Calculated properties

crystal  symmetry  system  method  remark  result  measured
ZrPdPt₇  Fmm2  -  PBEsol+DMFT  -  electronic heat capacity coefficient γ 20.250 mJ/(mol K²)  -
Mg3La4Co2  P2/m  (110) surface, 9.9 Å film  PBEsol+DMFT  -  electronic heat capacity coefficient γ 19.521 mJ/(mol K²)  -
SrScO(BO3)  Pnma  -  r2SCAN  -  vibrational entropy (50 K) 6.3 J/(mol K); vibrational entropy (100 K) 28.0 J/(mol K); vibrational entropy (200 K) 79.1 J/(mol K); vibrational entropy (298 K) 122.5 J/(mol K); vibrational entropy (600 K) 219.8 J/(mol K); vibrational entropy (1000 K) 301.7 J/(mol K)  -
Sr₂Pt₄Ge₃Sb  P4̄m2  -  r2SCAN  -  energy above hull 31 meV/atom; cohesive energy 4.88 eV/atom; states at Fermi level 0.44 per eV per atom; unenhanced Sommerfeld coefficient 10.4 mJ/(mol K²); density 10.42 g/cm³; formation energy with spin-orbit coupling -0.805 eV/atom  -
samarium nickel oxide (SmNiO3)  Pnma  -  r2SCAN  -  energy above hull 0.0 meV/atom; states at Fermi level 0.11 per eV per atom; unenhanced Sommerfeld coefficient 1.30 mJ/(mol K²); density 7.88 g/cm³; net moment without 4f moments 1 μB per formula unit  -
Ba2IrCuO6  I4/m  +3% biaxial strain in the (100) plane  PBEsol+DMFT  -  electronic heat capacity coefficient γ 59.71 mJ/(mol K²)  -
YCu₂O₄  I4₁/a  -  r2SCAN  -  isochoric heat capacity (50 K) 15.4 J/(mol K); isochoric heat capacity (100 K) 51.1 J/(mol K); isochoric heat capacity (200 K) 106.4 J/(mol K); isochoric heat capacity (298 K) 135.1 J/(mol K); isochoric heat capacity (600 K) 162.4 J/(mol K); isochoric heat capacity (1000 K) 170.1 J/(mol K)  -
Hf₃V₃Nb₂Co₄  I4/mmm  -  PBEsol+DMFT  -  electronic heat capacity coefficient γ 74.18 mJ/(mol K²)  -
Cu6MgS6  R-3m  -  r2SCAN  -  energy above hull 31 meV/atom; cohesive energy 3.76 eV/atom; states at Fermi level 0.38 per eV per atom; unenhanced Sommerfeld coefficient 11.6 mJ/(mol K²); density 4.63 g/cm³  -
beta-tellurium(VI) oxide (TeO3)  -  -  r2SCAN  -  vibrational entropy (50 K) 2.0 J/(mol K); vibrational entropy (100 K) 11.2 J/(mol K); vibrational entropy (200 K) 37.6 J/(mol K); vibrational entropy (298 K) 62.4 J/(mol K); vibrational entropy (600 K) 119.6 J/(mol K); vibrational entropy (1000 K) 167.6 J/(mol K)  standard entropy 63.48 J/(mol K) (298 K)
LaRu₂CP  Cmcm  -  PBEsol+DMFT  -  electronic heat capacity coefficient γ 4.390 mJ/(mol K²)  -
non-crystalline 64SiO₂–36GeO₂ (mol%)  -  -  r²SCAN+rVV10  a learned potential made the glass  vibrational entropy at 300 K 1.90 k_B per atom; zero-point energy 95.8 meV/atom  -
YBi₃Cr₄O₁₂  Pm  -  a learned potential, quasi-harmonic to first order, at constant pressure, on a structure that the potential relaxed and DFT didn't  -  heat capacity at constant pressure at 300 K by a learned potential 400 J/(mol K)  -
Ti₃VN  Pm3̄m  -  r2SCAN  -  energy above hull 82 meV/atom; cohesive energy 5.50 eV/atom; states at Fermi level 0.68 per eV per atom; unenhanced Sommerfeld coefficient 8.00 mJ/(mol K²); density 4.98 g/cm³  -
(110)-oriented Ta₃WMo₂ surface  P4/mmm  slab thickness = 4.5 Å  PBEsol+DMFT  -  electronic heat capacity coefficient γ 22.338 mJ/(mol K²)  -
CuFeV₄O₁₂  C2  -  r²SCAN+U  -  isochoric heat capacity (50 K) 63 J/(mol K); isochoric heat capacity (100 K) 155 J/(mol K); isochoric heat capacity (200 K) 270 J/(mol K); isochoric heat capacity (298 K) 331 J/(mol K); isochoric heat capacity (600 K) 407 J/(mol K); isochoric heat capacity (1000 K) 432 J/(mol K)  -
Ba2CoWO6  Fm-3m  -  r²SCAN+U  -  isochoric heat capacity (50 K) 42 J/(mol K); isochoric heat capacity (100 K) 101 J/(mol K); isochoric heat capacity (200 K) 170 J/(mol K); isochoric heat capacity (298 K) 203 J/(mol K); isochoric heat capacity (600 K) 235 J/(mol K); isochoric heat capacity (1000 K) 244 J/(mol K)  -
Cr₂Au₃Cu  P4/mmm  keeping the Cr₂Co₃Cu lattice  PBEsol+DMFT  -  electronic heat capacity coefficient γ 17.268 mJ/(mol K²)  -
non-crystalline 49.3B₂O₃–25.4BaO–25.4SiO₂ (mol%)  -  -  r²SCAN+rVV10  a learned potential made the glass  vibrational entropy at 300 K 1.89 k_B per atom; zero-point energy 113 meV/atom  -
non-crystalline C₆₃H₁₈Si₁₃N₆ (density 2.643 g/cm³)  -  -  r²SCAN+rVV10  a learned potential made the glass; the glass is under strong stress  vibrational entropy at 300 K 0.732 k_B per atom; zero-point energy 177 meV/atom  -
LaCeSi  I4/mmm  -  r2SCAN  -  energy above hull 6 meV/atom; cohesive energy 4.80 eV/atom; states at Fermi level 1.12 per eV per atom; unenhanced Sommerfeld coefficient 7.92 mJ/(mol K²); density 6.15 g/cm³  -
Y6In2O  Fm-3m  -  PET-OMAD-S (machine-learned potential)  -  lowest optical phonon at the zone centre (negative if imaginary) 52.40 cm⁻¹; mean linear thermal expansion coefficient at 300 K 12.68 10⁻⁶/K; mean Grüneisen parameter at 300 K 1.496; heat capacity at constant pressure at 300 K 217.62 J/(mol K); entropy at 298.15 K 341.64 J/(mol K)  -
Ba₄MnGa₂S₆F₄  Cmce  -  r2SCAN  -  vibrational entropy (50 K) 61 J/(mol K); vibrational entropy (100 K) 189 J/(mol K); vibrational entropy (200 K) 405 J/(mol K); vibrational entropy (298 K) 554 J/(mol K); vibrational entropy (600 K) 840 J/(mol K); vibrational entropy (1000 K) 1052 J/(mol K)  -
ScTiIn  Cmcm  -  r2SCAN  -  energy above hull 31 meV/atom; cohesive energy 4.04 eV/atom; states at Fermi level 0.53 per eV per atom; unenhanced Sommerfeld coefficient 3.75 mJ/(mol K²); density 5.50 g/cm³  -
SrPd₂Si₂  I4/mmm  -  r2SCAN  -  density at 300 K 6.31 g/cm³; static bulk modulus 100 GPa; bulk modulus at 0 K 98 GPa; bulk modulus at 300 K 94 GPa; heat capacity at constant pressure at 300 K 121.0 J/(mol K); specific heat at 300 K 0.340 J/(g K)  -
La3Zn4Si4  Immm  -  r2SCAN  -  energy above hull 5 meV/atom; cohesive energy 3.95 eV/atom; states at Fermi level 0.33 per eV per atom; unenhanced Sommerfeld coefficient 8.6 mJ/(mol K²); density 5.82 g/cm³  -
Al5P3As2  I-4m2  -  PET-OMAD-S (machine-learned potential)  -  lowest optical phonon at the zone centre (negative if imaginary) 73.30 cm⁻¹; mean linear thermal expansion coefficient at 300 K 2.520 10⁻⁶/K; mean Grüneisen parameter at 300 K 0.352; heat capacity at constant pressure at 300 K 213.4 J/(mol K); entropy at 298.15 K 250.7 J/(mol K)  -
Nb₄FeSi  I422  -  r2SCAN  -  energy above hull 18 meV/atom; cohesive energy 6.16 eV/atom; states at Fermi level 0.77 per eV per atom; unenhanced Sommerfeld coefficient 10.92 mJ/(mol K²); density 7.80 g/cm³  -
LaPt₂Zn₂  P4/mmm  -  r2SCAN  -  energy above hull 6 meV/atom; cohesive energy 4.54 eV/atom; states at Fermi level 0.46 per eV per atom; unenhanced Sommerfeld coefficient 5.35 mJ/(mol K²); density 11.19 g/cm³; formation energy with spin-orbit coupling -0.872 eV/atom  -
Ti₃PbO  Pm3̄m  -  PBEsol+DMFT  -  electronic heat capacity coefficient γ 41.875 mJ/(mol K²)  -
Sc₅Hf₃As₈  R3̄m  -  r2SCAN  -  energy above hull 2 meV/atom; cohesive energy 5.33 eV/atom; states at Fermi level 0.32 per eV per atom; unenhanced Sommerfeld coefficient 12.0 mJ/(mol K²); density 7.02 g/cm³; formation energy with spin-orbit coupling -1.441 eV/atom  -
AgGeTeO₆  C2/c  -  r2SCAN  -  vibrational entropy (50 K) 10.8 J/(mol K); vibrational entropy (100 K) 40.5 J/(mol K); vibrational entropy (200 K) 104.4 J/(mol K); vibrational entropy (298 K) 162.0 J/(mol K); vibrational entropy (600 K) 292.5 J/(mol K); vibrational entropy (1000 K) 401.4 J/(mol K)  -